r2SCAN meta-GGA gives Y5ScZn6 intermetallic (space group Cmmm) a states at the Fermi level per eV per atom of its element (Y 4d) of 1.33, a states at the Fermi level per eV per atom of its element (Sc 3d) of 1.49 and a states at the Fermi level per eV per atom of its element (Zn 3d) of 0.022.

r²SCAN+rVV10 gives scandium telluride (Sc5Te8) (space group C2/m) a states at the Fermi level per eV per atom of its element (Sc 3d) of 0.11, a states at the Fermi level per eV per atom of its element (Te 5s) of 0.004 and a states at the Fermi level per eV per atom of its element (Te 5p) of 0.38.

r2SCAN meta-GGA gives Li2Pd intermetallic (space group P6/mmm) a states at the Fermi level per eV per atom of its element (Pd 4d) of 0.14.

r2SCAN meta-GGA predicts that SrPdZnSn2 intermetallic (space group P4/nmm) has a states at the Fermi level per eV per atom of its element (Sr 4d) of 0.28, a states at the Fermi level per eV per atom of its element (Pd 4d) of 0.25, a states at the Fermi level per eV per atom of its element (Zn 3d) of 0.009, a states at the Fermi level per eV per atom of its element (Sn 5s) of 0.069 and a states at the Fermi level per eV per atom of its element (Sn 5p) of 0.46.

r2SCAN meta-GGA gives Fe4CoNi7 intermetallic (space group P-1) a states at the Fermi level per eV per atom of its element (Fe 3d) of 0.46, a states at the Fermi level per eV per atom of its element (Co 3d) of 0.63 and a states at the Fermi level per eV per atom of its element (Ni 3d) of 0.52.

r²SCAN+rVV10 gives tantalum nickel telluride (TaNiTe5) (space group Cmcm) a states at the Fermi level per eV per atom of its element (Ni 3d) of 0.24, a states at the Fermi level per eV per atom of its element (Ta 5d) of 0.25, a states at the Fermi level per eV per atom of its element (Te 5s) of 0.009 and a states at the Fermi level per eV per atom of its element (Te 5p) of 0.25.

r²SCAN+rVV10 predicts that NaReBr6 (space group C2/m) has a states at the Fermi level per eV per atom of its element (Re 5d) of 1.58 and a states at the Fermi level per eV per atom of its element (Br 4p) of 0.35.

r2SCAN meta-GGA predicts that La2FeGa10 (space group I4/mmm) has a states at the Fermi level per eV per atom of its element (La 5d) of 0.24, a states at the Fermi level per eV per atom of its element (La 4f) of 0.10, a states at the Fermi level per eV per atom of its element (Fe 3d) of 0.48, a states at the Fermi level per eV per atom of its element (Ga 4s) of 0.054 and a states at the Fermi level per eV per atom of its element (Ga 4p) of 0.13.

r2SCAN meta-GGA gives WPd7Pt4 (space group P-1) a states at the Fermi level per eV per atom of its element (W 5d) of 0.80, a states at the Fermi level per eV per atom of its element (Pd 4d) of 0.72 and a states at the Fermi level per eV per atom of its element (Pt 5d) of 1.07.

r2SCAN meta-GGA predicts that HfAu6Al intermetallic (space group C2/m) has a states at the Fermi level per eV per atom of its element (Hf 5d) of 0.56, a states at the Fermi level per eV per atom of its element (Au 5d) of 0.058 and a states at the Fermi level per eV per atom of its element (Al 3p) of 0.24.

r2SCAN meta-GGA predicts that ordered Hf0.5Ti0.5Pd2 (space group C2/m) has a states at the Fermi level per eV per atom of its element (Hf 5d) of 0.68, a states at the Fermi level per eV per atom of its element (Ti 3d) of 0.97 and a states at the Fermi level per eV per atom of its element (Pd 4d) of 0.13.

r2SCAN meta-GGA predicts that hafnium zirconium aluminum antimonide (Hf3Zr3AlSb2) (space group P-62m) has a states at the Fermi level per eV per atom of its element (Hf 5d) of 0.39, a states at the Fermi level per eV per atom of its element (Zr 4d) of 0.33, a states at the Fermi level per eV per atom of its element (Al 3p) of 0.052, a states at the Fermi level per eV per atom of its element (Sb 5s) of 0.002 and a states at the Fermi level per eV per atom of its element (Sb 5p) of 0.046.

r2SCAN meta-GGA predicts that RhGaGe2 (space group Cmcm) has a states at the Fermi level per eV per atom of its element (Rh 4d) of 0.27, a states at the Fermi level per eV per atom of its element (Ga 4s) of 0.024, a states at the Fermi level per eV per atom of its element (Ga 4p) of 0.11, a states at the Fermi level per eV per atom of its element (Ge 4s) of 0.097 and a states at the Fermi level per eV per atom of its element (Ge 4p) of 0.098.

r2SCAN meta-GGA predicts that Sr5Zn2Ga5 intermetallic (space group C2/m) has a states at the Fermi level per eV per atom of its element (Sr 4d) of 0.46, a states at the Fermi level per eV per atom of its element (Zn 3d) of 0.013, a states at the Fermi level per eV per atom of its element (Ga 4s) of 0.018 and a states at the Fermi level per eV per atom of its element (Ga 4p) of 0.86.